melt-quenched amorphous Zr0.81Ba0.19O1.81 by r2SCAN+rVV10 (remark: a learned potential made the glass; this method failed its lab check; its conductivities tend to be low) => k_AF (T = 100 K) 0.412 W/mK, k_AF (T = 150 K) 0.571 W/mK, k_AF (T = 200 K) 0.683 W/mK, k_AF (T = 250 K) 0.760 W/mK, k_AF (T = 400 K) 0.878 W/mK, k_AF (T = 500 K) 0.913 W/mK
melt-quenched amorphous Y0.93Hf0.07O1.535 by r2SCAN+rVV10 (remark: a learned potential made the glass; this method failed its lab check; its conductivities tend to be low) => k_AF (T = 100 K) 0.501 W/mK, k_AF (T = 150 K) 0.684 W/mK, k_AF (T = 200 K) 0.803 W/mK, k_AF (T = 250 K) 0.880 W/mK, k_AF (T = 400 K) 0.991 W/mK, k_AF (T = 500 K) 1.02 W/mK
melt-quenched amorphous SiZrAlCaOxNy (Si:Zr:Al:Ca = 67:17:9:7, O:N = 72:28) by r2SCAN+rVV10 (remark: a learned potential made the glass; this method failed its lab check; its conductivities tend to be low) => k_AF (T = 600 K) 1.09 W/mK
amorphous Al45Si43P12 oxide by r2SCAN+rVV10 (remark: a learned potential made the glass; this method failed its lab check; its conductivities tend to be low) => k_AF (T = 600 K) 1.16 W/mK
melt-quenched amorphous As29Ge10In9Se52 by r2SCAN+rVV10 (remark: a learned potential made the glass; this method failed its lab check; its conductivities tend to be low) => k_AF (T = 600 K) 0.156 W/mK
a-(ZnO)₀.₆₅₄(Ga₂O₃)₀.₂₃₅(HfO₂)₀.₁₁₁ by r2SCAN+rVV10 (remark: a learned potential made the glass; this method failed its lab check; its conductivities tend to be low) => k_AF (T = 600 K) 0.885 W/mK
melt-quenched amorphous Zn0.78W0.15In0.07O1.335 by r2SCAN+rVV10 (remark: a learned potential made the glass; this method failed its lab check; its conductivities tend to be low) => k_AF (T = 100 K) 0.427 W/mK, k_AF (T = 150 K) 0.543 W/mK, k_AF (T = 200 K) 0.620 W/mK, k_AF (T = 250 K) 0.673 W/mK, k_AF (T = 400 K) 0.753 W/mK, k_AF (T = 500 K) 0.777 W/mK
melt-quenched amorphous Ga0.37Mg0.29In0.28Sn0.06O1.385 by r2SCAN+rVV10 (remark: a learned potential made the glass; this method failed its lab check; its conductivities tend to be low) => k_AF (T = 100 K) 0.441 W/mK, k_AF (T = 150 K) 0.602 W/mK, k_AF (T = 200 K) 0.714 W/mK, k_AF (T = 250 K) 0.791 W/mK, k_AF (T = 400 K) 0.911 W/mK, k_AF (T = 500 K) 0.946 W/mK
amorphous Zr54Hf38Lu8 oxide by r2SCAN+rVV10 (remark: a learned potential made the glass; this method failed its lab check; its conductivities tend to be low) => k_AF (T = 600 K) 1.08 W/mK
melt-quenched amorphous Si0.56Al0.3B0.14O1.78 by r2SCAN+rVV10 (remark: a learned potential made the glass; this method failed its lab check; its conductivities tend to be low) => k_AF (T = 100 K) 0.447 W/mK, k_AF (T = 150 K) 0.627 W/mK, k_AF (T = 200 K) 0.754 W/mK, k_AF (T = 250 K) 0.847 W/mK, k_AF (T = 400 K) 1.01 W/mK, k_AF (T = 500 K) 1.07 W/mK
melt-quenched amorphous Hf0.59Ta0.41O2.205 by r2SCAN+rVV10 (remark: a learned potential made the glass; this method failed its lab check; its conductivities tend to be low) => k_AF (T = 100 K) 0.376 W/mK, k_AF (T = 150 K) 0.514 W/mK, k_AF (T = 200 K) 0.621 W/mK, k_AF (T = 250 K) 0.702 W/mK, k_AF (T = 400 K) 0.839 W/mK, k_AF (T = 500 K) 0.883 W/mK
melt-quenched amorphous La0.35Sc0.26Ti0.23Zr0.16O1.695 by r2SCAN+rVV10 (remark: a learned potential made the glass; this method failed its lab check; its conductivities tend to be low) => k_AF (T = 600 K) 1.00 W/mK
melt-quenched amorphous La0.75Hf0.25O1.625 by r2SCAN+rVV10 (remark: a learned potential made the glass; this method failed its lab check; its conductivities tend to be low) => k_AF (T = 100 K) 0.433 W/mK, k_AF (T = 150 K) 0.566 W/mK, k_AF (T = 200 K) 0.654 W/mK, k_AF (T = 250 K) 0.711 W/mK, k_AF (T = 400 K) 0.792 W/mK, k_AF (T = 500 K) 0.816 W/mK
melt-quenched amorphous HfAlOxNy (Hf:Al = 93:7, O:N = 69:31) by r2SCAN+rVV10 (remark: a learned potential made the glass; this method failed its lab check; its conductivities tend to be low) => k_AF (T = 100 K) 0.412 W/mK, k_AF (T = 150 K) 0.563 W/mK, k_AF (T = 200 K) 0.682 W/mK, k_AF (T = 250 K) 0.771 W/mK, k_AF (T = 400 K) 0.918 W/mK, k_AF (T = 500 K) 0.964 W/mK
melt-quenched amorphous Ta0.59Y0.22Al0.19O2.09 by r2SCAN+rVV10 (remark: a learned potential made the glass; this method failed its lab check; its conductivities tend to be low) => k_AF (T = 600 K) 0.865 W/mK
melt-quenched amorphous N0.52Si0.48 (2.539 g/cc) by r2SCAN+rVV10 (remark: a learned potential made the glass; this method failed its lab check; its conductivities tend to be low) => k_AF (T = 100 K) 0.426 W/mK, k_AF (T = 150 K) 0.667 W/mK, k_AF (T = 200 K) 0.845 W/mK, k_AF (T = 250 K) 0.974 W/mK, k_AF (T = 400 K) 1.19 W/mK, k_AF (T = 500 K) 1.26 W/mK
melt-quenched amorphous Si0.85N0.15 (2.255 g/cc) by r2SCAN+rVV10 (remark: a learned potential made the glass; this method failed its lab check; its conductivities tend to be low) => k_AF (T = 600 K) 0.803 W/mK
amorphous Zn62In24Ga14 oxide by r2SCAN+rVV10 (remark: a learned potential made the glass; this method failed its lab check; its conductivities tend to be low) => k_AF (T = 100 K) 0.467 W/mK, k_AF (T = 150 K) 0.597 W/mK, k_AF (T = 200 K) 0.682 W/mK, k_AF (T = 250 K) 0.740 W/mK, k_AF (T = 400 K) 0.826 W/mK, k_AF (T = 500 K) 0.851 W/mK
melt-quenched amorphous Si0.53Na0.26Zr0.12Ti0.09O1.61 by r2SCAN+rVV10 (remark: a learned potential made the glass; this method failed its lab check; its conductivities tend to be low) => k_AF (T = 100 K) 0.396 W/mK, k_AF (T = 150 K) 0.528 W/mK, k_AF (T = 200 K) 0.616 W/mK, k_AF (T = 250 K) 0.678 W/mK, k_AF (T = 400 K) 0.788 W/mK, k_AF (T = 500 K) 0.828 W/mK
melt-quenched amorphous As38Ge22Te40 by r2SCAN+rVV10 (remark: a learned potential made the glass; this method failed its lab check; its conductivities tend to be low) => k_AF (T = 100 K) 0.129 W/mK, k_AF (T = 150 K) 0.135 W/mK, k_AF (T = 200 K) 0.138 W/mK, k_AF (T = 250 K) 0.139 W/mK, k_AF (T = 400 K) 0.141 W/mK, k_AF (T = 500 K) 0.141 W/mK
amorphous B42Zn40Si18 oxide by r2SCAN+rVV10 (remark: a learned potential made the glass; this method failed its lab check; its conductivities tend to be low) => k_AF (T = 100 K) 0.373 W/mK, k_AF (T = 150 K) 0.481 W/mK, k_AF (T = 200 K) 0.553 W/mK, k_AF (T = 250 K) 0.605 W/mK, k_AF (T = 400 K) 0.700 W/mK, k_AF (T = 500 K) 0.738 W/mK
melt-quenched amorphous Zr0.76Ta0.24O2.12 by r2SCAN+rVV10 (remark: a learned potential made the glass; this method failed its lab check; its conductivities tend to be low) => k_AF (T = 600 K) 1.11 W/mK
melt-quenched amorphous Sn0.8In0.2O1.9 by r2SCAN+rVV10 (remark: a learned potential made the glass; this method failed its lab check; its conductivities tend to be low) => k_AF (T = 100 K) 0.422 W/mK, k_AF (T = 150 K) 0.565 W/mK, k_AF (T = 200 K) 0.665 W/mK, k_AF (T = 250 K) 0.737 W/mK, k_AF (T = 400 K) 0.849 W/mK, k_AF (T = 500 K) 0.883 W/mK
melt-quenched amorphous Ta0.6Zr0.32Si0.08O2.3 by r2SCAN+rVV10 (remark: a learned potential made the glass; this method failed its lab check; its conductivities tend to be low) => k_AF (T = 600 K) 0.856 W/mK
amorphous Si47N43O10 at 2.589 g/cm³ by r2SCAN+rVV10 (remark: a learned potential made the glass; this method failed its lab check; its conductivities tend to be low) => k_AF (T = 600 K) 1.31 W/mK
melt-quenched amorphous La0.53Te0.47O1.735 by r2SCAN+rVV10 (remark: a learned potential made the glass; this method failed its lab check; its conductivities tend to be low) => k_AF (T = 100 K) 0.326 W/mK, k_AF (T = 150 K) 0.412 W/mK, k_AF (T = 200 K) 0.468 W/mK, k_AF (T = 250 K) 0.506 W/mK, k_AF (T = 400 K) 0.563 W/mK, k_AF (T = 500 K) 0.581 W/mK
melt-quenched amorphous HfSiAlOxNy (Hf:Si:Al = 76:17:7, O:N = 50:50) by r2SCAN+rVV10 (remark: a learned potential made the glass; this method failed its lab check; its conductivities tend to be low) => k_AF (T = 600 K) 0.907 W/mK
melt-quenched amorphous Si0.82Al0.18O1.91 by r2SCAN+rVV10 (remark: a learned potential made the glass; this method failed its lab check; its conductivities tend to be low) => k_AF (T = 100 K) 0.464 W/mK, k_AF (T = 150 K) 0.649 W/mK, k_AF (T = 200 K) 0.778 W/mK, k_AF (T = 250 K) 0.872 W/mK, k_AF (T = 400 K) 1.04 W/mK, k_AF (T = 500 K) 1.10 W/mK
melt-quenched amorphous Si0.36Al0.35Y0.29O1.68 by r2SCAN+rVV10 (remark: a learned potential made the glass; this method failed its lab check; its conductivities tend to be low) => k_AF (T = 600 K) 1.06 W/mK
amorphous Al50Si30Y20 oxide by r2SCAN+rVV10 (remark: a learned potential made the glass; this method failed its lab check; its conductivities tend to be low) => k_AF (T = 600 K) 1.12 W/mK
melt-quenched amorphous Si–C–N–H (13 at.% Si, 58 at.% C, 6 at.% N and 23 at.% H, 2.253 g/cc) by r2SCAN+rVV10 (remark: a learned potential made the glass; this method failed its lab check; its conductivities tend to be low) => k_AF (T = 100 K) 0.406 W/mK, k_AF (T = 150 K) 0.649 W/mK, k_AF (T = 200 K) 0.848 W/mK, k_AF (T = 250 K) 1.01 W/mK, k_AF (T = 400 K) 1.30 W/mK, k_AF (T = 500 K) 1.42 W/mK
melt-quenched amorphous In0.41Sn0.23Ga0.19W0.17O1.87 by r2SCAN+rVV10 (remark: a learned potential made the glass; this method failed its lab check; its conductivities tend to be low) => k_AF (T = 100 K) 0.400 W/mK, k_AF (T = 150 K) 0.524 W/mK, k_AF (T = 200 K) 0.610 W/mK, k_AF (T = 250 K) 0.669 W/mK, k_AF (T = 400 K) 0.764 W/mK, k_AF (T = 500 K) 0.794 W/mK